## orthorhombic LiNbB2H [#59]
DFT-r2SCAN results
volume of the conventional unit cell (Z = 2): 95.70 Å³
volume per atom: 9.570 Å³